Computed values

formula; symmetry; method; result
ordered GaTe₀.₅Se₀.₅; P6₃mc, No. 186; r²SCAN+D3(BJ); "volume of the conventional unit cell (8 atoms) 220.0 Å³; volume per atom 27.50 Å³"
rock-salt CaSe; Fm-3m, No. 225; r2SCAN meta-GGA; "unit cell volume 210.0 Å³; number of atoms in the cell 8"
Fe₂Co₃Pt₃; P4mm, No. 99; PET-OMat-S (machine-learned potential); unit cell volume (8 atoms) 104.1 Å³
Ba₄CaH₄(CN₂)₃; P4/mbm, No. 127; r2SCAN meta-GGA; "conventional cell volume 600.8 Å³; number of formula units Z 2"
ScSi3; Cmcm; r2SCAN meta-GGA; "volume of the unit cell 266.9 Å³; number of formula units Z 4"
MS2-LiB; -; r2SCAN meta-GGA; cell volume (Z = 4) 91.36 Å³
Rb₄PmAc₃O₈; R-3m, No. 166; r2SCAN meta-GGA; "unit cell volume (hexagonal axes) 991.7 Å³; number of atoms in the cell 48; volume per atom 20.66 Å³"
chalcopyrite-type CuPN₂; -; GGA-PBEsol; "volume of the unit cell 151.4 Å³; number of formula units Z 4"
GeSi7; C2/m; PET-OMat-S (machine-learned potential); unit cell volume (32 atoms) 664.3 Å³
TiVMnFe; P4mm; GGA-PBEsol; "unit-cell volume 47.59 Å³; number of formula units Z 1"
SrSiS₃; R3m, No. 160; rev-vdW-DF2; conventional cell volume (hexagonal axes, Z = 3) 312.2 Å³
YNbCu₂Si₄; P4mm, No. 99; PET-MAD-S 1.6 (machine-learned potential); "unit-cell volume 126.1 Å³; number of formula units Z 1"
TiNbAlC; P-3m1; mBEEF; unit-cell volume (8 atoms) 112.1 Å³
α-PtO2; P-3m1; PBE+D3(BJ); "cell volume V 35.54 Å³; number of atoms in the cell 3"
AgCd2AlTe4; Pm; GGA-PBEsol; "cell volume V 256.6 Å³; number of formula units Z 1"
Gd₁₂Nb₃AsO₂₈; C2/m, No. 12; r2SCAN meta-GGA; conventional cell volume (Z = 2) 1184 Å³